DFT results

crystal & symmetry & system & functional & calculated lowest direct bandgap [eV] \\
\hline
MgCd5S6 & Cm & -3.6% biaxial strain in the (010) plane, other dimensions held & DFT (LDA) & 1.246 \\
AlB$_{2}$As$_{3}$ & P6$_{3}$mc & - & r2SCAN+D4 & 0.820 \\